DFT results

SrZnO2 [No. 62] by PBEsol => unit cell volume 216.3 Å³, number of formula units Z 4, volume per atom 13.52 Å³
Cs2AgAuTiS4 [No. 21] by HISS+SOC => volume of the conventional unit cell (18 atoms) 502.6 Å³, volume per atom 27.92 Å³
RbInMo2O8 [P-3m1] by LDA => volume of the unit cell 209.0 Å³, number of formula units Z 1
Ba2MgH2O2 [No. 139] by HSE06 => unit-cell volume 234.2 Å³, number of formula units Z 2, volume per atom 16.73 Å³
Ce2N2Cl5 [No. 65] by MACE-MPA-0 (machine-learned potential) => volume of the conventional unit cell (18 atoms) 542.4 Å³, volume per atom 30.14 Å³
Au4Zn2Al [I4/mmm] by r2SCAN => volume of the unit cell (14 atoms) 238.7 Å³, volume per atom 17.05 Å³
Ni12CdAl3 [No. 123] by PBE => unit cell volume (Z = 1) 188.1 Å³
K5NaO2Po [No. 123] by LDA => conventional cell volume (Z = 1) 265.9 Å³
Cd2AlGa3Se8 [No. 5] by r2SCAN => cell volume 730.2 Å³, number of formula units Z 2
Ba3(BO3)As [No. 194] by PBE => unit cell volume (Z = 2) 374.4 Å³
Sc5TiRu8In2 [No. 10] by r2SCAN => unit cell volume 256.8 Å³, number of formula units Z 1
YNi2Si2 [No. 139] by PET-MAD-S 1.6 (machine-learned potential) => unit cell volume 147.8 Å³, number of atoms in the cell 10, volume per atom 14.78 Å³